Computed values

Co2Eu2O2SeS (P3m1) was studied in DFT (r2SCAN), where its net magnetization equals 1.00 μB per atom. Within DFT (r2SCAN), TiPtEuTe5 (P21/m) (remark: the magnetic order is undecided) is found to have a net magnetization of 0.88 μB per atom. Within DFT (r2SCAN), IrCu2O6 (Pnnm) is found to have a net magnetization of 0.00 μB per atom. Within LDA+U, ErCsS2 (R-3m) (biaxial ε∥ = -1.2%, (0001) plane) is found to have a net magnetization of 0.75 μB per atom.